Q: What does r²SCAN give for orthorhombic Ta3Al (Cmcm, orthorhombic)?
A: The D(EF) with spin-orbit interaction is 0.44 per eV per atom and the atomization energy per atom with SOC is 6.73 eV atom⁻¹.

Task: estimate the r²SCAN result for Hf2SnB (R-3m).
Answer: D(EF) with spin-orbit interaction 0.24 per eV per atom

Task: estimate the r²SCAN result for orthorhombic HfZrSn4 (Amm2, orthorhombic).
Answer: D(EF) with spin-orbit interaction 0.29 per eV per atom

Task: estimate the r²SCAN result for hexagonal La10Sn3Bi3 (P-62m, hexagonal).
Answer: D(EF) with spin-orbit interaction 0.58 per eV per atom

Task: estimate the r²SCAN result for cubic CrIrGa2 (Fm-3m, cubic).
Answer: D(EF) with spin-orbit interaction 0.40 per eV per atom

Q: What does r²SCAN give for hexagonal PrPtSn (P-62m, hexagonal)?
A: The D(EF) with spin-orbit interaction is 0.29 per eV per atom.

Task: estimate the r²SCAN result for monoclinic La6Ir3Au2 (C2/m, monoclinic).
Answer: D(EF) with spin-orbit interaction 0.54 per eV per atom

Task: estimate the r²SCAN result for rhombohedral PbMnIn4S8 (R3m, rhombohedral).
Answer: D(EF) with spin-orbit interaction 0.11 per eV per atom

Q: What does r²SCAN give for monoclinic LaAg2Au2 (C2/m, monoclinic)?
A: The D(EF) with spin-orbit interaction is 0.38 per eV per atom.

Task: estimate the r²SCAN result for tetragonal HfCu12 (I4/mmm, tetragonal).
Answer: D(EF) with spin-orbit interaction 0.37 per eV per atom and atomization energy per atom with SOC 4.05 eV atom⁻¹

Task: estimate the r²SCAN result for hexagonal Hf3Rh2CuAl3 (P-62m, hexagonal).
Answer: D(EF) with spin-orbit interaction 0.26 per eV per atom and atomization energy per atom with SOC 5.57 eV atom⁻¹

Task: estimate the r²SCAN result for orthorhombic MgPt3Cu2 (Cmmm, orthorhombic).
Answer: D(EF) with spin-orbit interaction 0.44 per eV per atom and atomization energy per atom with SOC 4.56 eV atom⁻¹

Task: estimate the r²SCAN result for tetragonal La2CrIr3As4 (P-4m2, tetragonal).
Answer: D(EF) with spin-orbit interaction 0.36 per eV per atom

Q: What does r²SCAN give for monoclinic Sr8RhPt2 (C2/m, monoclinic)?
A: The D(EF) with spin-orbit interaction is 0.48 per eV per atom.

Q: What does r²SCAN give for triclinic Pt5Cu6 (P1, triclinic)?
A: The D(EF) with spin-orbit interaction is 0.61 per eV per atom and the atomization energy per atom with SOC is 4.59 eV atom⁻¹.

Task: estimate the r²SCAN result for monoclinic Au5Ge2Bi2 (C2/m, monoclinic).
Answer: D(EF) with spin-orbit interaction 0.34 per eV per atom